Simulation summary

When Sc5Sn2 (C2/c) is calculated with r²SCAN, the unit-cell volume (28 atoms) is 653.0 Å³.
When BaZn2AlSi (Fmm2) is calculated with PET-OMat-S (machine-learned potential), the unit-cell volume (20 atoms) is 439.3 Å³ and the volume per atom is 21.97 Å³.
When NaTaO3 (Fd-3m) is calculated with MACE-MPA-0 (machine-learned potential), the unit-cell volume is 1158 Å³ and the number of formula units Z is 16.
When MgCuZn2 (Cmmm) is calculated with PBEsol (remark: doubtful: it relaxed to a cell whose proportions differ from the given one's by over 8%), the unit-cell volume is 114.9 Å³ and the number of formula units Z is 2.
When Ti2WCN2 (Imm2) is calculated with PBE, the unit-cell volume (12 atoms) is 120.6 Å³.
We ran r²SCAN on CaCuO2 (Cmmm) and found that its unit-cell volume is 186.9 Å³ and its number of atoms in the cell is 16.
When AsTaO4 (Cmmm) is calculated with MACE-MPA-0+D3(BJ) (machine-learned potential), the unit-cell volume (Z = 2) is 147.5 Å³.
We ran WC on AuAl (P4/nmm) and found that its unit-cell volume (Z = 2) is 66.96 Å³.
We ran PBE+D3(BJ) on Sb2Se2Te (R3m) and found that its unit-cell volume (hexagonal axes, 15 atoms) is 417.8 Å³.
When MnFeNi6 (Fm-3m) is calculated with PET-OMat-S (machine-learned potential), the unit-cell volume (Z = 4) is 356.8 Å³.
When ZnGa2Te2Se2 (C2) is calculated with PBEsol+U+D3(BJ)-ATM, the unit-cell volume (14 atoms) is 359.1 Å³.
We ran LDA on GaSb (gallium antimonide) (P4/mmm) and found that its unit-cell volume is 45.78 Å³, its number of atoms in the cell is 2 and its volume per atom is 22.89 Å³.